- Tc3TiSc2 (P-3m1): GGA-PBEsol magnetic moment 0.00 μB/formula unit
- RhLaAsO (P4/nmm): GGA-PBE magnetic moment 0.00 μB/formula unit
- CuB2O4 (I-42d): r2SCAN+U (remark: the magnetic order is undecided) magnetic moment 0.67 μB/formula unit
- Pb2K2Ge2O7 (P-3): r2SCAN meta-GGA magnetic moment 0.00 μB/formula unit
- PdBa2O3 (Immm): GGA-PBE magnetic moment 0.00 μB/formula unit
- Y3NiRh2 (Cmcm): r2SCAN meta-GGA magnetic moment 0.00 μB/formula unit
- Pd8Al (I4/mmm): GGA-PBE magnetic moment 0.00 μB/formula unit
- Sn4InKS10 (C2/m): r2SCAN+rVV10 magnetic moment 0.00 μB/formula unit
- V3WO8 (Immm): WC (remark: another spin order may be lower) magnetic moment 4.97 μB/formula unit
- GaCu2Mn (Fm-3m): rSCAN magnetic moment 3.93 μB/formula unit
- WTaS4 (Pm): rev-vdW-DF2 magnetic moment 0.00 μB/formula unit
- AcPa2O6 (P-3m1): r2SCAN meta-GGA magnetic moment 1.00 μB/formula unit
- Sn3Ta2Ti4C4 (P6_3/mmc): r2SCAN meta-GGA magnetic moment 0.00 μB/formula unit
- cubic perovskite MnSrO3: r2SCAN+rVV10 magnetic moment 0.00 μB/formula unit
- Fe2ScGe2 (I4/mmm): r2SCAN meta-GGA magnetic moment 5.26 μB/formula unit
- Ni2Se3 (R-3): r2SCAN+rVV10 magnetic moment 0.32 μB/formula unit